Calculated properties

Q: What does r2SCAN+U give for Br8 Ce1 Na1 Sn2 in P2/m?
A: The distance to the next valence band of its spin is 0.16 eV and the distance to the valence top of the other spin is 0.16 eV.

Q: What does r2SCAN+rVV10 give for Cr1 S3 Sn1 in R3̄?
A: The bulk modulus is 30 GPa.